{"compound": "amorphous Ca0.7Ta0.3O1.45 on GaN", "method": "r2SCAN with hybrid band edges", "remark": "a learned potential made the glass", "hole barrier [eV]": 1.137}
{"compound": "Bi4Ag3SrBa2", "space_group": "P-4m2", "method": "r2SCAN+rVV10", "colour CIELAB (L*)": 71, "colour CIELAB (a*)": 0.00, "colour CIELAB (b*)": -3, "colour CIELAB (C*)": 3}
{"compound": "PaC", "space_group": "Fm-3m", "method": "r2SCAN", "volume [Å³ per atom]": 16.4}
{"compound": "Co2AgCsCl8", "space_group": "P1", "method": "r2SCAN+U+rVV10", "mean electron effective mass [electron masses]": 18.00}
{"compound": "NiLaSb", "space_group": "P63mc", "method": "HSE06", "computed band gap [eV]": 0.00}
{"compound": "CoLaGe", "space_group": "P4/nmm", "system": "ferromagnetic (100) sheets with alternating magnetization", "method": "vdW-DF-cx", "net magnetic moment [μB per atom]": 0.00}
{"compound": "NiLa2Ba2Te2O12", "space_group": "R-3", "method": "r2SCAN+U", "gap slope with pressure [meV/GPa]": 26.4, "computed gap slope with log volume [eV]": -2.82, "computed least direct gap slope with log volume [eV]": -2.82, "log moment slope with log volume": 0.02, "hydrostatic bulk modulus [GPa]": 107}
{"compound": "Al3InAs2SbP", "space_group": "Pm", "method": "HSE06", "formation energy [eV per atom]": -0.45}
{"compound": "Cd3Tl2Sb3", "space_group": "C2/m", "method": "r2SCAN+rVV10", "distance to the next valence band [eV]": 0.02}
{"compound": "V2Fe2PbO8F2", "space_group": "C2/m", "method": "r2SCAN+U", "largest spin moment within a sphere [μB]": 4.02, "best other order less best altermagnet [meV per magnetic atom]": -0.3}
{"compound": "Al2EuGe (100)", "space_group": "Pnma", "system": "EuAl-terminated, with Ge beneath", "method": "r2SCAN", "work function [eV]": 3.30}
{"compound": "IrBiPb2O8", "space_group": "Cmmm", "method": "r2SCAN", "sizes of spin moments (with spin-orbit coupling, Ir) [μB]": 0.49}